Na₂Al₂O(BO₃)₂ in P3̄1c | r2SCAN | ΔE_hull: 12 meV atom⁻¹ | cohesive energy (E_coh): 5.97 eV/atom | ρ_calc: 2.53 g/cm3 [expt.: density = 2.532 g/cm³ (trigonal, powder, calculated from X-ray cell, X-ray Rietveld refinement)]
KClF4 in I4/mcm | r2SCAN | ΔE_hull: 0.0 meV atom⁻¹ | cohesive energy (E_coh): 2.49 eV/atom | ρ_calc: 2.50 g/cm3
defect stannite CdIn₂Te₄ | r²SCAN+rVV10 | ΔE_hull: 0.0 meV atom⁻¹ | cohesive energy (E_coh): 2.85 eV/atom | ρ_calc: 5.76 g/cm3 | SOC-corrected formation energy: -0.466 eV/atom [expt.: CdIn2Te4 (defect chalcopyrite, I-4): density = 5.9 g/cm³]
Sr5Nb4O15 in P-3c1 | r2SCAN | ΔE_hull: 0.0 meV atom⁻¹ | cohesive energy (E_coh): 6.44 eV/atom | ρ_calc: 5.45 g/cm3 [expt.: Sr5Nb4O15 (phase not stated): density = 5.49 g/cm³ (from XRD lattice parameters)]
Bi₂MoO₆ in P4₂/mnm | r2SCAN | ΔE_hull: 152 meV atom⁻¹ | cohesive energy (E_coh): 4.62 eV/atom | ρ_calc: 7.77 g/cm3 | SOC-corrected formation energy: -1.478 eV/atom [expt.: Bi2MoO6 (γ, koechlinite, Pca21): density = 8.26 g/cm³ (pycnometry)]
Cs₃K₃CdCl₈ in R3̄m | r²SCAN+rVV10 | ΔE_hull: 56 meV atom⁻¹ | cohesive energy (E_coh): 3.24 eV/atom | ρ_calc: 2.80 g/cm3
C₁₆H₁₄Br₂N₂O₂ in P2₁/c | r²SCAN+rVV10 | ΔE_hull: 246 meV atom⁻¹ | cohesive energy (E_coh): 4.99 eV/atom | ρ_calc: 1.91 g/cm3
CsLiPuBr₅ in C2/c | r²SCAN+U | ΔE_hull: 40 meV atom⁻¹ | ρ_calc: 4.16 g/cm3
PaGeSe₃ in Pmc2₁ | r²SCAN+rVV10 | ΔE_hull: 90 meV atom⁻¹ | cohesive energy (E_coh): 4.81 eV/atom | ρ_calc: 6.28 g/cm3 | SOC-corrected formation energy: -1.009 eV/atom
Ba12PtAg6 in R-3 | r2SCAN | ΔE_hull: 54 meV atom⁻¹ | cohesive energy (E_coh): 2.73 eV/atom | ρ_calc: 4.73 g/cm3 | SOC-corrected formation energy: -0.229 eV/atom
RbNpTiO5 in C2/c | r²SCAN+U | ΔE_hull: 85 meV atom⁻¹ | ρ_calc: 5.51 g/cm3
Bi₃AsTe₃ in P2₁/m | r²SCAN+rVV10 | ΔE_hull: 73 meV atom⁻¹ | cohesive energy (E_coh): 2.73 eV/atom | ρ_calc: 7.70 g/cm3 | SOC-corrected formation energy: -0.060 eV/atom